Simulation summary

Compound, Symmetry, Functional, Remark, Result
HfTiB4, P6/mmm, WC, -, cell volume 54.48 Å³; number of atoms in the cell 6
TiNbMoIr, F-43m, BEEF-vdW, -, unit cell volume 255.3 Å³; number of atoms in the cell 16
silver indium oxide (AgInO₂), "P4/mmm, tetragonal", DFT-LDA, -, unit-cell volume (4 atoms) 55.26 Å³; volume per atom 13.82 Å³
Cu₃InO₂, "P2, monoclinic", MACE-MPA-0+D3(BJ) (machine-learned potential), -, cell volume (Z = 2) 176.3 Å³; volume per atom 14.69 Å³
In₂SiGeO₇, "Cm, monoclinic", MACE-MPA-0 (machine-learned potential), -, volume of the conventional unit cell (Z = 2) 284.9 Å³; volume per atom 12.95 Å³
FeSI, I212121, r2SCAN meta-GGA, -, unit cell volume (12 atoms) 382.1 Å³
MoSTe, "R3m, rhombohedral", PBE+D3(BJ), -, "conventional cell volume (hexagonal axes, 9 atoms) 183.4 Å³; volume per atom 20.38 Å³"
Ga₆CuCa, "P4/mmm, tetragonal", r2SCAN meta-GGA, -, cell volume V 146.1 Å³; number of formula units Z 1
K2PdCl4, P4/mmm, r2SCAN meta-GGA, -, unit cell volume (7 atoms) 203.5 Å³
Zn₃HgBeTe₅, "Imm2, orthorhombic", DFT (PBEsol), -, volume of the conventional unit cell 559.3 Å³; number of atoms in the cell 20
AlLa₇, "Fm3̄m, cubic", DFT (PBEsol), -, unit cell volume 994.6 Å³; number of formula units Z 4; volume per atom 31.08 Å³
La2NiC2, I4/mmm, r2SCAN meta-GGA, -, cell volume V 187.9 Å³; number of formula units Z 2
InZnPd₂Pt₄Mg₈, "P2/m, monoclinic", r2SCAN meta-GGA, -, unit cell volume 261.1 Å³; number of formula units Z 1
ZrNb₂CN₂, "I4/mmm, tetragonal", DFT (PBEsol), -, volume of the unit cell 134.0 Å³; number of formula units Z 2
TiMgN₂, "R3̄m, rhombohedral", DFT (PBEsol), -, "unit cell volume (hexagonal axes, Z = 3) 116.1 Å³; volume per atom 9.673 Å³"
Si7Ge, P-43m, PET-OMat-S (machine-learned potential), -, conventional cell volume 166.1 Å³; number of atoms in the cell 8
NbTaYLaO₈, "P2, monoclinic", SevenNet-l3i5 (machine-learned potential), -, unit cell volume 160.6 Å³; number of formula units Z 1
InSbTe₃, "R3m, rhombohedral", PBE+D3(BJ), -, "unit cell volume (hexagonal axes, Z = 3) 461.9 Å³"
titanium difluoride (TiF₂), "Fm3̄m, cubic", r2SCAN meta-GGA, -, volume of the conventional unit cell (12 atoms) 136.1 Å³
ordered Sn₀.₂₅Ge₀.₁₂₅Si₀.₆₂₅, "P3m1, trigonal", r2SCAN-L, -, unit cell volume 191.1 Å³; number of atoms in the cell 8
SrBaP₂F₁₀, "Imm2, orthorhombic", DFT (PBEsol), doubtful: it relaxed to a cell whose proportions differ from the given one's by over 8%, cell volume 460.0 Å³; number of atoms in the cell 28; volume per atom 16.43 Å³
IrRh₂V, "Cmcm, orthorhombic", r2SCAN meta-GGA, -, unit cell volume (Z = 4) 216.5 Å³
PtPm₂BaO₅, "P4/mbm, tetragonal", r2SCAN meta-GGA, -, conventional cell volume 268.4 Å³; number of atoms in the cell 18
FeGe, Pm-3m, MACE-MPA-0 (machine-learned potential), -, volume of the conventional unit cell 23.42 Å³; number of atoms in the cell 2; volume per atom 11.71 Å³
Na₃BiO(OH)₄·2H₂O, "P1̄, triclinic", r2SCAN+rVV10, -, cell volume (38 atoms) 360.6 Å³
Co₄Rh₇RuMo₄, "Fmm2, orthorhombic", HSE06 hybrid DFT, -, cell volume V 828.3 Å³; number of formula units Z 4
Si5CGe4, I-4m2, HSE06 hybrid DFT, -, cell volume 374.6 Å³; number of formula units Z 2
SnK₂Ge₂O₇, "C2/c, monoclinic", r2SCAN meta-GGA, -, unit cell volume (Z = 4) 664.8 Å³
ZrTi₃, "P6̄m2, hexagonal", HISS+SOC, -, volume of the conventional unit cell 74.83 Å³; number of formula units Z 1
Ag₄Rb₂KCsTe₄, "I4mm, tetragonal", r2SCAN meta-GGA, -, unit-cell volume (24 atoms) 797.8 Å³
MoWSe₂Te₂, "Cm, monoclinic", rev-vdW-DF2, -, unit cell volume 553.5 Å³; number of atoms in the cell 24; volume per atom 23.06 Å³
Al₂MgGeN₄, "Pm, monoclinic", DFT-LDA, -, volume of the conventional unit cell (Z = 1) 87.48 Å³